Calculated properties

Nb4SiC3 (P63/mmc), neutral Si vacancy by DFT (r2SCAN) => vacancy-induced Δμ<sub>tot</sub> 0.00 Bohr magnetons
Ga<sub>3</sub>Al<sub>2</sub>P<sub>3</sub>S<sub>3</sub> (Pmm2, No. 25), (010) slab, outermost layer S, subsurface Al and, on the other side, outermost layer GaP, subsurface GaP and GaP by DFT (r2SCAN) => average surface energy 0.78 J/m^2, filled surface-state level above E<sub>v</sub> 0.12 eV, depth of empty surface states below the conduction band minimum 0.82 eV, directionally averaged mean tensile surface stress f 0.7 N/m
Mo6SbAs (Pm-3) by HSE12s => density of states within about 0.4 eV of the Fermi energy 0.458 states/eV per atom
V2Pd6Pt (C2/m) by DFT (r2SCAN) => 46 component of the elastic stiffness tensor in Voigt notation 0.5 GPa
Y<sub>6</sub>CoBr<sub>10</sub> (P-1, No. 2) by r2SCAN+rVV10 => bandgap pressure coefficient α<sub>P</sub> -7.9 meV/GPa, computed change in band gap per unit volumetric strain 0.18 eV, computed hydrostatic deformation potential of the lowest direct gap (dE/d ln V) 0.10 eV, log-log slope of magnetic moment versus volume 0.54, bulk modulus (K) 22.8 GPa
monoclinic Dy<sub>2</sub>O<sub>3</sub> (C2/m, No. 12), Li<sub>i</sub>, under the most favorable growth conditions for the defect by r2SCAN with HSE06 band edges (remark: further charges may be stable) => defect formation enthalpy with the Fermi energy at midgap -0.49 eV
Nb<sub>11</sub>Cr (Cmmm, No. 65) by DFT (r2SCAN) => incompressibility 178 GPa
Zn<sub>3</sub>BeTe<sub>4</sub> (P-43m, No. 215), n-type conduction by r2SCAN + spin-orbit coupling => maximum PF/τ at room temperature with a Seebeck coefficient of at least 100 μV/K in magnitude 14 ×10¹⁰ W/(m K² s), maximum PF/τ at 600 K with a Seebeck coefficient of at least 100 μV/K in magnitude 53 ×10¹⁰ W/(m K² s)
Ga2S3 (Imm2), interstitial Ga, in the growth that favours it most by r2SCAN with HSE06 band edges => defect formation enthalpy with the Fermi energy at midgap 2.38 eV
PbAg<sub>2</sub>Se<sub>2</sub> (P-3m1, No. 164) by N12-SX => computed electronic band gap 0.93 eV
VCr<sub>5</sub>Rh<sub>6</sub> (Immm, No. 71) by DFT (r2SCAN) => net magnetization 0.00 μ_B/atom
Mg<sub>2</sub>B<sub>2</sub>O<sub>5</sub> (P-1, No. 2), at T = 300 K by DFT (r2SCAN) => frequency at 50% cumulative lattice thermal conductivity 105 cm⁻¹, frequency at 90% cumulative lattice thermal conductivity 256 cm⁻¹